DFT results

Task: estimate the DFT-PBEsol result for Nb4ZrC2N3 [P-6m2].
Answer: conventional cell volume 112.0 Å³ and number of atoms in the cell 10

Q: What does EAM (force field) give for CuAl3 [P-3m1]?
A: The conventional cell volume (Z = 1) is 58.67 Å³.

Task: estimate the DFT (r2SCAN) result for Cu2HgGeSe3S [Cm].
Answer: conventional cell volume 357.6 Å³ and number of formula units Z 2

Task: estimate the PET-OMat-S (machine-learned potential) result for Fe9CoPt2 [P2/m].
Answer: conventional cell volume 151.4 Å³ and number of formula units Z 1

Q: What does r²SCANh give for rock-salt GaN?
A: The conventional cell volume (Z = 4) is 74.24 Å³ and the volume per atom is 9.280 Å³.

Task: estimate the DFT (r2SCAN) result for Sr2FeNbO6 [P4/mmm].
Answer: conventional cell volume (Z = 1) 126.6 Å³ and volume per atom 12.66 Å³

Task: estimate the PET-OMat-S (machine-learned potential) result for AuCu2In [P3m1] (remark: doubtful: it relaxed to a cell whose proportions differ from the given one's by over 8%).
Answer: conventional cell volume 67.48 Å³ and number of atoms in the cell 4

Q: What does hybrid DFT (HSE06) give for Mg2CdZnTe4 [I-42m]?
A: The conventional cell volume is 1051 Å³ and the number of formula units Z is 4.